Compound & Symmetry & Functional & Result \\
\hline
monoclinic W$_2$MoS$_5$Se & Cm & PET-OMAD-S+D3(BJ) (machine-learned potential) & unit-cell volume 302.2 Å³; number of formula units Z 2 \\
face-centered cubic Pt & - & rev-vdW-DF2 & cell volume V (4 atoms) 61.89 Å³; volume per atom 15.47 Å³ \\
rhombohedral Mg$_2$Pd$_5$Ga$_3$ & R$\bar{3}$m & GGA-PBEsol & unit cell volume (hexagonal axes) 439.5 Å³; number of atoms in the cell 30 \\
Ti2SnC MAX phase & P63/mmc & r²SCAN & cell volume V 119.0 Å³; number of atoms in the cell 8 \\
B2 CoGa & - & BLYP & conventional cell volume 25.02 Å³; number of formula units Z 1 \\
trigonal In$_2$ZrF$_6$ & P$\bar{3}$m1 & r2SCAN+rVV10 & unit cell volume 181.9 Å³; number of formula units Z 1 \\
RuPt2Ni3Si3 & Amm2 & SevenNet-l3i5 (machine-learned potential) & unit cell volume (18 atoms) 227.1 Å³; volume per atom 12.61 Å³ \\
rock-salt SnSe & Fm$\bar{3}$m & GGA-PBE & volume of the unit cell 221.6 Å³; number of atoms in the cell 8 \\
hexagonal MnNiGe & P6$_3$/mmc & r²SCAN & cell volume V 78.42 Å³; number of atoms in the cell 6 \\
tetragonal PdPtNi$_2$GeSi & P4mm & r2SCAN+rVV10 & cell volume 77.54 Å³; number of atoms in the cell 6 \\
NaNiO2 & P21/c & r²SCAN & unit cell volume 78.08 Å³; number of atoms in the cell 8 \\
trigonal Cs$_2$GeH$_3$ & P3m1 & r²SCAN & volume of the conventional unit cell 243.7 Å³; number of formula units Z 1; volume per atom 40.62 Å³ \\
trigonal Zr$_4$VMn$_6$Si & P$\bar{3}$m1 & r²SCAN & volume of the conventional unit cell 199.7 Å³; number of formula units Z 1 \\
monoclinic La$_6$O$_8$(O$_2$) & C2/m & r²SCAN & conventional cell volume 558.4 Å³; number of formula units Z 2 \\
tetragonal CrCuAl$_2$ & P4/mmm & r²SCAN & cell volume V 54.28 Å³; number of atoms in the cell 4; volume per atom 13.57 Å³ \\
monoclinic SrSeBr & P2$_1$/c & vdW-DF-cx & unit-cell volume 334.0 Å³; number of formula units Z 4; volume per atom 27.83 Å³ \\
tetragonal HgBr & I4/mmm & MACE-MPA-0+D3(BJ) (machine-learned potential) & unit cell volume 252.6 Å³; number of atoms in the cell 8; volume per atom 31.58 Å³ \\
tetragonal Sc$_6$CoNi$_3$Zn$_2$ & I4mm & N12 & volume of the conventional unit cell 386.8 Å³; number of atoms in the cell 24 \\
monoclinic MoSeTe & Pm & rev-vdW-DF2 & volume of the conventional unit cell 275.7 Å³; number of formula units Z 4 \\
rhombohedral Ca$_3$Au$_4$ & R$\bar{3}$ & r2SCAN+rVV10 & volume of the unit cell (hexagonal axes) 953.4 Å³; number of formula units Z 6 \\
Ru2Al7 & P-31m & PET-OMat-S (machine-learned potential) & conventional cell volume (Z = 1) 136.5 Å³ \\
monoclinic ordered Sn$_{0.25}$Ge$_{0.75}$ & Cm & LDA & unit-cell volume (16 atoms) 391.3 Å³ \\
cubic NiInSn & F$\bar{4}$3m & r²SCAN & unit cell volume 234.8 Å³; number of formula units Z 4; volume per atom 19.57 Å³ \\
monoclinic Ca$_2$Rh$_2$SiGeN$_2$ & P2$_1$/m & HSE06 & volume of the unit cell (16 atoms) 256.9 Å³ \\
rhombohedral perovskite LaGaO$_3$ & - & r2SCAN+rVV10 & conventional cell volume (hexagonal axes, Z = 6) 351.9 Å³ \\
ScMn2 & Cmcm & r²SCAN & volume of the conventional unit cell 401.5 Å³; number of formula units Z 8 \\
BiVAl2O6 & R3 & GGA-PBEsol & unit cell volume (hexagonal axes) 309.4 Å³; number of formula units Z 3 \\
tetragonal Li$_3$PO$_4$ & I$\bar{4}$2m & MACE-MPA-0 (machine-learned potential) & cell volume V (16 atoms) 162.3 Å³ \\
tetragonal YPdAs$_2$ & P4/nmm & MACE-MPA-0 (machine-learned potential) & volume of the conventional unit cell (Z = 2) 158.8 Å³ \\
rhombohedral PbBi$_2$SnO$_6$ & R3 & LDA & unit cell volume (hexagonal axes) 464.6 Å³; number of formula units Z 3; volume per atom 15.49 Å³ \\
monoclinic ordered Ga$_{0.4}$Al$_{0.6}$P & Cm & PET-OMat-S (machine-learned potential) & volume of the unit cell (20 atoms) 417.6 Å³; volume per atom 20.88 Å³ \\
tetragonal MgNi$_2$O$_4$ & I4$_1$/a & SevenNet-0 (machine-learned potential) & unit cell volume 287.3 Å³; number of formula units Z 4 \\